DFT results

With r2SCAN meta-GGA, we obtain for TlNdSe2O8 (C2/m) a ΔE_f of -1.45 eV/atom.
Calculations on Ta3ZrSi2Ge2Te4 (Fmm2) with HSE06+D3(BJ) yield a ΔE_f of -0.56 eV/atom.
Calculations on Fe2Pt3Co (C2/m) with PET-OMat-S (machine-learned potential) yield a ΔE_f of -0.20 eV/atom.
Calculations on Ga2ZnSTe3 (P1) with PET-OMat-S (machine-learned potential) yield a ΔE_f of -0.45 eV/atom.
With HSE06 hybrid DFT, we obtain for WMoS6 (C2/m) a ΔE_f of -0.19 eV/atom.
With MACE-MPA-0 (machine-learned potential), we obtain for VCsTe3 (C2221) (remark: doubtful: it relaxed to a cell whose proportions differ from the given one's by over 8%) a ΔE_f of -0.61 eV/atom.
Calculations on MnY2Mg2S6 (C2/m) with rSCAN (remark: doubtful: it includes the strain energy of another functional's geometry) yield a ΔE_f of -1.87 eV/atom.
With r2SCAN+rVV10, we obtain for GaLaBa (P4/nmm) a ΔE_f of -0.40 eV/atom.
Calculations on CaTi4O9 (P4/n) with HSE06 hybrid DFT yield a ΔE_f of -3.13 eV/atom.
Calculations on PbAc3C (Pm-3m) with r2SCAN meta-GGA yield a ΔE_f of -0.37 eV/atom.
Calculations on CuPdLa2As2O2 (P-4m2) with r2SCAN meta-GGA yield a ΔE_f of -1.99 eV/atom.
Calculations on HfNb2N3 (P-6m2) with MS2 yield a ΔE_f of -1.42 eV/atom.